Calculated properties

Al<sub>4</sub>HfC<sub>4</sub> (No. 164) by r²SCAN -> volume of the unit cell 105.1 Å³, number of atoms in the cell 9
B<sub>2</sub>NP (No. 156) by LDA -> volume of the unit cell (4 atoms) 34.01 Å³, volume per atom 8.504 Å³
Hg<sub>2</sub>La (No. 191) by r²SCAN -> volume of the unit cell 79.62 Å³, number of formula units Z 1
Al<sub>11</sub>Tc<sub>4</sub> (No. 2) by r²SCAN -> volume of the unit cell (Z = 1) 217.1 Å³
Sr2ScVO6 (P21/c) by PBE+U -> volume of the unit cell (20 atoms) 252.2 Å³, volume per atom 12.61 Å³
Ta<sub>7</sub>N<sub>9</sub> (No. 174) by GGA-PBE -> volume of the unit cell (16 atoms) 169.0 Å³
MgZrAs2 (P63mc) by r²SCAN -> volume of the unit cell (Z = 2) 166.7 Å³, volume per atom 20.84 Å³
ZnMn<sub>2</sub>As<sub>2</sub> (No. 164) by revTPSS -> volume of the unit cell 74.15 Å³, number of formula units Z 1, volume per atom 14.83 Å³
Au<sub>2</sub>Ni<sub>5</sub>Ir (No. 71) by SevenNet-l3i5 (machine-learned potential) -> volume of the unit cell (Z = 2) 210.4 Å³, volume per atom 13.15 Å³
uranyl difluoride (UO<sub>2</sub>F<sub>2</sub>) (No. 166) by HSE06+D3 -> volume of the unit cell (hexagonal axes) 231.6 Å³, number of formula units Z 3
ZnIrMg (No. 74) by PET-OMat-S (machine-learned potential) -> volume of the unit cell (12 atoms) 193.7 Å³
AlSc<sub>5</sub>N<sub>6</sub> (No. 12) by PET-OMAD-S+D3(BJ) (machine-learned potential) -> volume of the unit cell (Z = 2) 250.9 Å³
cobalt metasilicate (CoSiO<sub>3</sub>) (No. 15) by r2SCAN+U -> volume of the unit cell (Z = 8) 436.4 Å³
ZnMgO<sub>2</sub> (No. 160) by GGA-PBEsol -> volume of the unit cell (hexagonal axes) 142.3 Å³, number of formula units Z 3, volume per atom 11.86 Å³
Ni<sub>2</sub>WNbB<sub>2</sub> (No. 11) by GGA-PBE -> volume of the unit cell 128.9 Å³, number of formula units Z 2
Pb6SSe3Te2 (P3m1) by RPBE -> volume of the unit cell (Z = 1) 393.0 Å³
Sc2Ga4YAlN8 (I-4m2) by PET-MAD-S 1.6 (machine-learned potential) -> volume of the unit cell (Z = 2) 410.7 Å³, volume per atom 12.83 Å³
SnAu<sub>2</sub>MgSe<sub>3</sub>Te (No. 8) by r2SCAN+SOC -> volume of the unit cell 452.5 Å³, number of atoms in the cell 16
Rh5Zn (P4/mmm) by r2SCAN+D3(BJ)-ATM -> volume of the unit cell (Z = 1) 81.33 Å³, volume per atom 13.55 Å³
Cr<sub>2</sub>MgSr<sub>2</sub>O<sub>7</sub> (No. 113) by PBE+U -> volume of the unit cell 370.6 Å³, number of formula units Z 2
Y2SbO2 (I4/mmm) by MACE-MPA-0 (machine-learned potential) -> volume of the unit cell 198.8 Å³, number of atoms in the cell 10
sodium tetrachloroferrate (NaFeCl<sub>4</sub>) (No. 14) by r2SCAN+U+rVV10 -> volume of the unit cell 272.3 Å³, number of formula units Z 2, volume per atom 22.69 Å³
Sn5S8Se2 (C2/m) by rVV10 -> volume of the unit cell 729.5 Å³, number of formula units Z 2, volume per atom 24.32 Å³
LiAg<sub>9</sub> (No. 47) by GFN1-xTB (tight binding) -> volume of the unit cell 186.5 Å³, number of atoms in the cell 10, volume per atom 18.65 Å³
rubidium orthoarsenate (Rb<sub>3</sub>AsO<sub>4</sub>) (No. 173) by r²SCAN -> volume of the unit cell 420.1 Å³, number of atoms in the cell 16, volume per atom 26.26 Å³
HfPt2Se6 (R-3) by HSE06+D3(BJ) -> volume of the unit cell (hexagonal axes) 579.9 Å³, number of formula units Z 3
Cu<sub>4</sub>Mg<sub>2</sub>Ca (No. 139) by r²SCAN -> volume of the unit cell 235.5 Å³, number of formula units Z 2
AlIn<sub>3</sub>SbAs<sub>3</sub> (No. 38) by LDA -> volume of the unit cell (16 atoms) 440.4 Å³
Ge<sub>3</sub>Si<sub>5</sub> (No. 35) by PET-OMat-S (machine-learned potential) -> volume of the unit cell 344.4 Å³, number of formula units Z 2
ReInBa<sub>4</sub>O<sub>8</sub> (No. 65) by r²SCAN -> volume of the unit cell 458.6 Å³, number of formula units Z 2
MoTiSi<sub>4</sub> (No. 11) by PET-MAD-S 1.6 (machine-learned potential) -> volume of the unit cell 167.2 Å³, number of atoms in the cell 12
Cd4Ag5 (I4/mmm) by r²SCAN -> volume of the unit cell 337.3 Å³, number of formula units Z 2